Simulation summary

Compound & Symmetry & System & Method & Result \\
\hline
triclinic C6H14Cl3N2NaO8 & P-1 & - & r2SCAN+rVV10 & nearest neighbours (O–H) 0.97 Å; nearest neighbours (N–H) 1.02 Å; nearest neighbours (C–O) 1.26 Å; nearest neighbours (C–N) 1.32 Å; nearest neighbours (C–C) 1.37 Å; nearest neighbours (C–Cl) 1.71 Å \\
monoclinic MnTl2Na2O6 & C2/m & - & r2SCAN meta-GGA & mean spins with what they induce (Mn) 2.96 μB \\
TaAu2Ga & Cmmm & - & vdW-DF-C09 & density of states within about 0.4 eV of the Fermi level 0.486 states/eV per atom \\
monoclinic K4B10O19H4 & C2/c & Cl_{O} defect, at (0.02, 0.21, 0.63), Wyckoff 8f, defect E_form minimized over allowed chemical potentials & r2SCAN with HSE06 band edges & formation energy with Fermi level at valence band top (charge +1) 0.07 eV; formation energy with Fermi level at valence band top (charge 0) 5.72 eV; formation energy with Fermi level at valence band top (charge -1) 9.67 eV \\